First-principles data

orthorhombic HgBeS2 (No. 33), substitutional Li on the Be site (Li_Be) | r2SCAN with HSE06 band edges (remark: further charges may be stable) | (+1/−1) level relative to the valence band maximum: 0.46 eV | (+1/−1) level's depth below the conduction band minimum: 2.12 eV
orthorhombic Fe3Pt (No. 63) | DFT-r2SCAN | saturation magnetization: 2.06 T | spin polarization ratio at the Fermi level: -57 % [experiment: Fe3Pt (Cu3Au (L1_2) type, ordered, Pm-3m): saturation moment per atom = 2.2 μB (extrapolated to 0 K, magnetization)]
trigonal Sr3TeSe2 (No. 164) | r2SCAN+rVV10 | energy separation ΔE to the next valence band: 0.00 eV
diamond (C), B-Sn pair (B_C–Sn_C) | DFT-r2SCAN | binding energy E_b for B_C (q = -1) + Sn_C (q = 0) -> (B_C–Sn_C) (q = -1) (energy released on pairing): -1.10 eV
C11H9FN2O2 (P-1) | DFT-HSE06 | theoretical band gap: 4.26 eV
monoclinic Au6GaAl3 (No. 11) | DFT-r2SCAN | electric field gradient V_zz at Ga: -2.49 ×10²¹ V/m² | (V_xx − V_yy)/V_zz at the Ga site: 0.74 | magnitude of the Ga quadrupole coupling constant: 10.3 MHz | maximum gallium nuclear quadrupole resonance (NQR) frequency: 5.61 MHz
orthorhombic CaYCuSeS2 (No. 63) | r2SCAN with spin–orbit coupling | σ/τ (undoped, 900 K): 0.0013 ×10¹⁸ per Ω m s
trigonal AgBi3 (No. 164) | r2SCAN+rVV10 | mean atomic volume: 30.8 Å³/atom
monoclinic TiV8 (No. 12), one titanium and one vanadium atom with their lattice sites swapped, charge: 0 | DFT-r2SCAN | site-exchange energy for two neighboring atoms: -0.02 eV
monoclinic CaV2O2F8 (No. 12), electrons as charge carriers | r2SCAN with spin–orbit coupling (remark: The electrons are so heavy that they may hop rather than move in bands, which the calculation assumes) | maximum S²σ/τ at 300 K: 7.2 ×10¹⁰ W/(m K² s) | maximum S²σ/τ at 600 K: 5.7 ×10¹⁰ W/(m K² s) | maximum S²σ/τ at 900 K: 4.2 ×10¹⁰ W/(m K² s)
orthorhombic MnGeO4 (010) (No. 65), top layer O, then MnGeO2 | r2SCAN+U | energy of occupied surface states above the valence band maximum: 0.56 eV | mean in-plane tensile surface stress: 1.9 N/m
orthorhombic RhGeTe (No. 61), H interstitial (H_i) | DD-RSH-CAM | (+1/0) level relative to the valence band maximum: 0.50 eV | (+1/0) level's depth below the conduction band minimum: 0.00 eV
cubic Pb2ZnWO6 (No. 225) | HSE06@PBE | theoretical band gap: 3.85 eV
cubic Sc4IrAl12 (No. 229) | DFT-r2SCAN | electric field gradient V_zz at Sc: 2.23 ×10²¹ V/m² | (V_xx − V_yy)/V_zz at the Sc site: 0.00 | magnitude of the Sc quadrupole coupling constant: 11.9 MHz | maximum scandium nuclear quadrupole resonance (NQR) frequency: 2.54 MHz | electric field gradient V_zz at Ir: 0.00 ×10²¹ V/m²
Ti5Rh (C2/m) | PET-MAD-S 1.6 (machine-learned potential) | mean atomic volume: 16.3 Å³/atom
orthorhombic Cs4Mg2Zn2As3P (No. 42) | DFT-r2SCAN | lowest zone-centre optic mode frequency (negative when imaginary): 54.88 cm-1